| Formula | Symmetry | Method | Result |
|---|---|---|---|
| ZrNb₂ | I4/mmm | r2SCAN | unit-cell volume (Z = 2) 118.4 Å³ |
| Na₃Cd₂UO₆ | C2/m | r²SCAN+U | unit-cell volume 318.5 Å³; number of formula units Z 2; volume per atom 13.27 Å³ |
| TiWAl2 | I4/mmm | PBEsol | unit-cell volume 122.0 Å³; number of atoms in the cell 8 |
| BaAgO₂ | Cmcm | r2SCAN | unit-cell volume (Z = 4) 289.6 Å³ |